Calculated properties

At the r2SCAN level, SrAlO(BO3) (space group Pccn) (temperature: 300) shows a lattice thermal conductivity along the most conductive direction at 300 K (BTE, r2SCAN) of 3.49 W/m-K, a lattice contribution to the thermal conductivity at 300 K (directional average, single isotope per element, r2SCAN + BTE) of 2.53 W/m-K, a proportion of heat-carrying phonon scattering due to four-phonon interactions in an r2SCAN BTE calculation at 300 K of 17 % and a phonon mean-free-path at a normalised accumulated thermal conductivity of 0.5 at 300 K (Peierls–Boltzmann equation, r²SCAN) of 16.3 nm.
According to r2SCAN, KLa2PaO6 (space group P-3m1) (temperature: 300) has a lattice thermal conductivity along the most conductive direction at 300 K (BTE, r2SCAN) of 6.09 W/m-K, a smallest principal value of the lattice thermal conductivity tensor at 300 K calculated with the r²SCAN functional of 1.89 W/m-K, a κL,max/κL,min (r2SCAN, 300 K) of 3.2, a lattice contribution to the thermal conductivity at 300 K (directional average, single isotope per element, r2SCAN + BTE) of 4.70 W/m-K, a mean relative phonon linewidth at 300 K (r2SCAN) of 2.7 % and a r2SCAN BTE coherent share of κ_lat at 300 K of 8 %.
According to r2SCAN, Rb2SnP2 (space group Ibam) (temperature: 300) has a lattice thermal conductivity along the most conductive direction at 300 K (BTE, r2SCAN) of 1.58 W/m-K, a worst-direction phonon thermal conductivity kph at 300 K (Boltzmann transport, r2SCAN) of 0.52 W/m-K, a max/min LTC anisotropy at 300 K (DFT-r2SCAN + BTE) of 3.02, a lattice contribution to the thermal conductivity at 300 K (directional average, single isotope per element, r2SCAN + BTE) of 0.94 W/m-K, a r2SCAN BTE mode-averaged phonon linewidth normalized by frequency at 300 K of 4.2 % and a r2SCAN BTE coherent share of κ_lat at 300 K of 12 %.
According to r2SCAN, K3AsO3 (space group P213) (temperature: 300) has a lattice thermal conductivity along the most conductive direction at 300 K (BTE, r2SCAN) of 0.71 W/m-K, a lattice contribution to the thermal conductivity at 300 K (directional average, single isotope per element, r2SCAN + BTE) of 0.71 W/m-K, a proportion of heat-carrying phonon scattering due to four-phonon interactions in an r2SCAN BTE calculation at 300 K of 25 % and a phonon mean-free-path at a normalised accumulated thermal conductivity of 0.5 at 300 K (Peierls–Boltzmann equation, r²SCAN) of 8.0 nm.
According to r2SCAN, BiScO4 (space group Cmmm) (temperature: 300) has a lattice thermal conductivity along the most conductive direction at 300 K (BTE, r2SCAN) of 32.21 W/m-K, a worst-direction phonon thermal conductivity kph at 300 K (Boltzmann transport, r2SCAN) of 15.42 W/m-K, a max/min LTC anisotropy at 300 K (DFT-r2SCAN + BTE) of 2.09, a lattice contribution to the thermal conductivity at 300 K (directional average, single isotope per element, r2SCAN + BTE) of 22.85 W/m-K, a r2SCAN BTE mode-averaged phonon linewidth normalized by frequency at 300 K of 1.3 % and a r2SCAN BTE coherent share of κ_lat at 300 K of 1 %.
At the r2SCAN level, IrPS (space group Pca21) (temperature: 300) shows a lattice thermal conductivity along the most conductive direction at 300 K (BTE, r2SCAN) of 55.15 W/m-K, a worst-direction phonon thermal conductivity kph at 300 K (Boltzmann transport, r2SCAN) of 45.90 W/m-K, a max/min LTC anisotropy at 300 K (DFT-r2SCAN + BTE) of 1.20, a lattice contribution to the thermal conductivity at 300 K (directional average, single isotope per element, r2SCAN + BTE) of 52.45 W/m-K, a r2SCAN BTE mode-averaged phonon linewidth normalized by frequency at 300 K of 0.2 % and a r2SCAN BTE coherent share of κ_lat at 300 K of 0.0 %.
At the r2SCAN level, TbRhO3 (space group Pnma) shows a lattice thermal conductivity along the most conductive direction at 300 K (BTE, r2SCAN) of 6.32 W/m-K, a phonon mean-free-path at a normalised accumulated thermal conductivity of 0.5 at 300 K (Peierls–Boltzmann equation, r²SCAN) of 22.0 nm, a lattice contribution to the thermal conductivity at 300 K (directional average, single isotope per element, r2SCAN + BTE) of 5.54 W/m-K and a proportion of heat-carrying phonon scattering due to four-phonon interactions in an r2SCAN BTE calculation at 300 K of 21 %.
According to r2SCAN, rhombohedral LaGaO3 (space group R-3c) (temperature: 300, grain: 20) has a lattice thermal conductivity along the most conductive direction at 300 K (BTE, r2SCAN) of 4.09 W/m-K, a lattice contribution to the thermal conductivity at 300 K (directional average, single isotope per element, r2SCAN + BTE) of 3.51 W/m-K, a proportion of heat-carrying phonon scattering due to four-phonon interactions in an r2SCAN BTE calculation at 300 K of 17 % and a phonon mean-free-path at a normalised accumulated thermal conductivity of 0.5 at 300 K (Peierls–Boltzmann equation, r²SCAN) of 3.0 nm.